Simulation summary

At the HSE06 level, the V_{Si}-O_{i} associate in beta-Si3N4 (remark: v_Si–O_i(+2) can rearrange into a lower defect; v_Si–O_i can rearrange into a lower defect; v_Si can rearrange into a lower defect) shows a pair binding energy ((V_{Si}-O_{i})^{••} formed from V_{Si}^{×} + O_{i}^{•} + h⁺, positive if bound) of 4.33 eV.
According to PBE0, the C_{O}-K_{i} associate in alpha-quartz SiO2 (remark: C_O–K_i(+3) may not be converged; the host may rearrange around C_O–K_i(+3)) has a pair binding energy ((C_{O}-K_{i})^{•••} formed from C_{O}^{••} + K_{i}^{•}, positive if bound) of -1.12 eV.
At the HSE06 level, the Al_{Zr}-N_{O} associate in m-ZrO2 (remark: Al_Zr–N_O(+6) has rearranged away from the named sites; Al_Zr–N_O(+6) may not be converged; the host may rearrange around Al_Zr(+1)) shows a pair binding energy (Fermi level at the host's own trapped hole's level, positive if bound) of 3.39 eV.
According to r2SCAN, Ta on Hf's site next to a vacancy of Zr in HfZrO4 (space group Pc) (an ordered alloy) (remark: the host may rearrange around Ta_Hf–v_Zr(0); Ta_Hf–v_Zr can rearrange into a lower defect; the host may rearrange around v_Zr(-1); v_Zr can rearrange into a lower defect) has a pair binding energy ((Ta_{Hf}-V_{Zr})^{×} formed from Ta_{Hf}^{•} + V_{Zr}′, positive if bound) of 0.49 eV.
According to PBE0, the Ge_{La}-V_{La} associate in hexagonal La2O3 (space group P-3m1, trigonal) (remark: the host may rearrange around Ge_La–v_La(+1); Ge_La–v_La can rearrange into a lower defect; the host may rearrange around v_La(0)) has a pair binding energy ((Ge_{La}-V_{La})^{•} formed from Ge_{La}^{•} + V_{La}^{×}, positive if bound) of 0.60 eV.
At the HSE06 level, the F_{O}-Nb_{Hf} associate in monoclinic HfO2 (remark: some electrons of F_O–Nb_Hf(-3) may be the host's own) shows a pair binding energy (Fermi energy at the conduction band edge, positive if bound) of 0.58 eV.
According to HSE06, O on C's site next to S on C's site in 4H-SiC (space group P63mc) has a pair binding energy ((O_{C}-S_{C})^{••} formed from O_{C}^{×} + S_{C}^{••}, positive if bound) of 1.18 eV, a pair binding energy ((O_{C}-S_{C})^{•} formed from O_{C}^{×} + S_{C}^{•}, positive if bound) of 1.05 eV and a pair binding energy ((O_{C}-S_{C})^{×} formed from O_{C}^{×} + S_{C}^{×}, positive if bound) of 0.96 eV.
At the HSE06 level, the Bi_{Ge}-Bi_{Ge} associate in diamond-cubic Ge shows a pair binding energy (Fermi energy at the valence band edge, positive if bound) of -0.35 eV, a pair binding energy (Fermi energy at mid-gap, positive if bound) of -0.35 eV, a pair binding energy (Fermi energy at the conduction band edge, positive if bound) of 0.24 eV and a pair binding energy (neutral pair from neutral constituents, positive if bound) of 0.24 eV.